Computed values

Within r2SCAN+rVV10, ZrSb (P6₃/mmc) is found to have a states at the Fermi level of 0.65 per eV per atom.
Within r2SCAN, MoTm₂O₆ (C2/c) (remark: 4f levels left out) is found to have an energy above hull of 0.0 meV/atom and a density of 8.03 g/cm³.
Within r2SCAN, Zn₂CdRb₂O₄ (C2/m) is found to have a hole mass (along b) of 0.72 m_e.
Within r2SCAN, Ga₄GeO₄ (I4̄) is found to have a shear modulus of 37 GPa and a Young's modulus of 97 GPa.
TaMnLaSrO₆ (Pc) (temp. 600 K) was studied in r2SCAN+U, where its lattice thermal conductivity equals 1.8 W/(m K), its isotopically pure lattice thermal conductivity equals 1.8 W/(m K), its lattice thermal conductivity in 100 nm grains equals 1.6 W/(m K), its lattice thermal diffusivity equals 0.61 mm²/s, its isochoric heat capacity equals 2.95 MJ/(m³ K) and its heat capacity weighted anharmonic linewidth percent of frequency equals 7.2.
AgNi3O2F6 (P-3m1) was studied in r2SCAN+U, where its plasma frequency equals 0.96 eV, its rms Fermi velocity equals 1.40 ×10⁵ m/s, its resistivity times mean free path equals 85.1 ×10⁻¹⁶ Ω m², its lowest plasma frequency equals 0.63 eV, its highest plasma frequency equals 1.09 eV and its resistivity times mean free path along best axis equals 72.9 ×10⁻¹⁶ Ω m².
Within r2SCAN shifted to the HSE06 gap, K2SbB3O8 (P21/c) is found to have an onset of direct absorption at 1 per μm of 6.11 eV, a calculated onset above band gap of 0.32 eV, an onset of direct absorption at 10 per μm of 6.68 eV, a direct absorption at 589 nm of 0.00 per μm and an efficiency of an ideal solar cell 0.5 μm thick by direct absorption of 0.0 %.
Within r2SCAN, La₆C₂NCl₃ (C2/m) is found to have a plasma frequency of 3.28 eV, a rms Fermi velocity of 4.73 ×10⁵ m/s, a resistivity times mean free path of 23.7 ×10⁻¹⁶ Ω m², a lowest plasma frequency of 1.24 eV, a highest plasma frequency of 3.92 eV and a resistivity times mean free path along best axis of 16.8 ×10⁻¹⁶ Ω m².
Within LDA, HgZnCuBS₄ (I4̄) is found to have a calculated band gap of 1.14 eV.
Within r2SCAN+rVV10, MnSiS₄ (C2/m) is found to have an electrons per atom (filled shells, Mn 3d) of 5.3, a band centre from the valence band top (filled shells, Mn 3d) of -3.44 eV, an electrons per atom (filled shells, Si 3p) of 2.3, an electrons per atom (filled shells, S 3p) of 4.5 and a band centre from the valence band top (filled shells, S 3p) of -3.02 eV.
Within HSE06, MgAs₂Te₄ (R3̄m) is found to have a calculated least direct gap of 1.12 eV, a calculated band gap with spin-orbit coupling of 0.91 eV and a calculated least direct gap with spin-orbit coupling of 0.93 eV.
Nb₃HfSi₂C₆ (P3m1) was studied in r2SCAN, where its lowest optical phonon at the zone centre (negative if imaginary) equals 46.84 cm⁻¹.
Within r2SCAN, Al₂Zn₂Ag₅ (P1̄) is found to have an elastic constant (C11) of 99.5 GPa, an elastic constant (C12) of 67.5 GPa, an elastic constant (C13) of 71.3 GPa, an elastic constant (C22) of 144 GPa, an elastic constant (C23) of 74.8 GPa and an elastic constant (C33) of 170 GPa.
IrPtGeSi (Pm) (ε_biax = +1.5% in the (010) plane) was studied in rev-vdW-DF2, where its volume equals 15.9 Å³ per atom.
Within r2SCAN, Ca₂O (Fm3̄m) is found to have a volume of 17.9 Å³ per atom.
Within PBEsol, rhombohedral BiAlO3 (R3c) (+1.6% biaxial strain in the (11-20) plane) is found to have a lowest optical phonon at the zone centre (negative if imaginary) of 75.90 cm⁻¹, a mean electronic relative permittivity of 6.062 and a long-wavelength refractive index (mean over directions) of 2.462.
Within r2SCAN, VCa₇N₆ (Pbcn) is found to have a mean electron mass of 5.40 electron masses.
Within HSE06, a substitutionally disordered alloy of Cu₂ZnSi₀.₅Ge₀.₅Te₄ (I4̄2m) is found to have a calculated band gap with spin-orbit coupling of 0.50 eV, a calculated least direct gap of 0.78 eV and a calculated gap bowing of 0.24 eV.
Within r2SCAN, In₂ZnLa (Cmcm) is found to have a permittivity at 633 nm (ε1) of -2.9 and a permittivity at 633 nm (ε2) of 27.
Within r2SCAN shifted to the HSE06 gap, HoPS (Pnma) (remark: 4f levels left out) is found to have a calculated onset above band gap of 0.03 eV, an onset of direct absorption at 10 per μm of 2.39 eV, a direct absorption at 589 nm of 6.4 per μm and an efficiency of an ideal solar cell 0.5 μm thick by direct absorption of 19.6 %.
Within PBEsol, CsHF (C2/m) (uniaxial [100] strain of +0.75%) is found to have a lowest optical phonon at the zone centre (negative if imaginary) of 35.59 cm⁻¹, a mean electronic relative permittivity of 2.187 and a long-wavelength refractive index (mean over directions) of 1.479.
Within r2SCAN+rVV10, MgSrBaP₂ (Cmc2₁) (temp. 300 K) is found to have a frequency below which heat is carried in 100 nm grains (50%) of 55 cm-1 and a frequency below which heat is carried in 100 nm grains (90%) of 196 cm-1.
Within r2SCAN+rVV10, C₁₀H₁₁AuIN₃ (P1̄) is found to have an energy above hull of 226 meV/atom, a cohesive energy of 4.72 eV/atom, a density of 2.90 g/cm³ and a formation energy with spin-orbit coupling of -0.011 eV/atom.
Within r2SCAN+SOC, ZnSr₂SbP (P2₁/m) (remark: The undoped crystal's own electrons and holes change the coefficient by 10 μV/K or more up to 10¹⁸ per cm³ at 900 K, and the second set's often at heavier doping and lower temperature too. Those values hang on the gap, and on giving electrons and holes the same relaxation time. r2SCAN usually makes a gap too narrow. HSE06 gives these bands a gap of 0.97 eV) is found to have a undoped Seebeck coefficient with scattering by density of states (600 K) of 561 μV/K and a undoped Seebeck coefficient with scattering by density of states (900 K) of 378 μV/K.
Within r2SCAN, Pd₃Ni₂Co (Pmmn) is found to have an energy of formation of 0.07 eV per atom.
Within r2SCAN+U, Sr2MnPtO6 (I4/m) is found to have a permittivity at 633 nm (ε1) of 3.0 and a permittivity at 633 nm (ε2) of 5.5.
Na₂CsSbS₄ (I4̄2m) was studied in r2SCAN+SOC, where its volume equals 30.1 Å³ per atom.
Ag₅GeO₄ (P2₁/c) was studied in HSE06, where its calculated band gap equals 1.69 eV.
Within r2SCAN, Bi₄Ni₄Zr₃ (I4̄2m) (temp. 300 K) is found to have a cubic forces at classical thermal displacements percent of harmonic of 14, a four phonon percent of heat carrying phonons scattering of 3 and a tunnelling percent of conductivity of 2.
Within r2SCAN with HSE06 band edges, the Va_Mg defect in enstatite (magnesium metasilicate) (Wyckoff 8c, x = 0.14, y = 0.12, z = 0.51, in the chemical potential limit that most favors the defect) is found to have a formation energy with Fermi level at valence band top (charge +2) of 4.23 eV, a formation energy with Fermi level at valence band top (charge 0) of 4.68 eV, a formation energy with Fermi level at valence band top (charge -1) of 5.24 eV and a formation energy with Fermi level at valence band top (charge -2) of 8.16 eV.
V₅Ge (P4₂/mmc) was studied in r2SCAN+rVV10 (remark: the magnetic order is undecided), where its largest atomic moment equals 0.07 μB, its magnetisation equals 0.03 T, its size of the spin polarisation at Fermi level equals 1 % and its lead of parallel spins over the best other order equals 0.0 meV per magnetic atom.
Tl3GeTe3 (P-1) was studied in the Wannier-Mott model (on r2SCAN's masses and permittivity) (remark: by the Wannier-Mott model), where its calculated binding energy of the exciton that the optical gap counts equals 0.03 eV.